BiAlF6 (R-3) (at 12 GPa) was studied in DFT-HSE06, where its change in volume equals -26.51 %.
2H-CuYO2 (10 GPa) was studied in DFT-r2SCAN, where its change in volume equals -6.770 %.
ZrAs2O6F2 (P-3m1) (4 GPa) was studied in HSE06+D3 (remark: doubtful: two programs disagree under rVV10), where its change in volume equals -17.03 %.